First-principles data

BiZnAsO in R-3m, #166; SevenNet-0 (machine-learned potential); volume 19.5 Å³/atom
α-Mg3N2, Cu_Mg defect, at the chemical potential limit most favorable to the defect; r2SCAN with HSE06 band edges (remark: further charges may be stable); defect formation energy with EF halfway between the VBM and CBM 2.37 eV
Y5Bi2O6F9 in Cmc21, #36; HSE06; MFP below which phonons contribute 50% of κ_lat at 300 K (HSE06, BTE) 1.4 nm; average lattice thermal conductivity without isotope scattering at 300 K from the Boltzmann transport equation using HSE06 1.29 W m⁻¹ K⁻¹; relative weight of the four-phonon channel in the scattering of phonons that carry heat, from HSE06-based Boltzmann transport at 300 K 15.0 %
Sr2Rh4ZnAs3 in P-4m2, #115; r²SCAN; Vzz(Sr) 0.75 ×10²¹ V/m²; electric field gradient asymmetry η at the strontium nucleus 0.60; magnitude of e²qQ/h at the Sr site 5.50 MHz; highest-frequency Sr NQR line 0.890 MHz; Vzz(Zn) 1.49 ×10²¹ V/m²; electric field gradient asymmetry η at the zinc nucleus 0.00
BP in R-3m, #166; r²SCAN; mean B on-site force constant 308 N/m; mean P on-site force constant 356 N/m
LaAu8Ga4 in I4/mmm, #139; r²SCAN; mean Bader charge on lanthanum atoms 1.71 e; mean Bader charge on gold atoms -0.48 e; mean Bader charge on gallium atoms 0.54 e
BaCa2YAu4 in R-3m, #166; r²SCAN; Y–Au nearest-neighbor distance 2.94 Å; Ca–Au nearest-neighbor distance 3.04 Å; Ba–Au nearest-neighbor distance 3.40 Å
C12H20N6O2 in P-1, #2; r2SCAN+rVV10; 2p-projected electron count per N site in the occupied bands 3.4; N 2p-band center vs. VBM (occupied states) -5.14 eV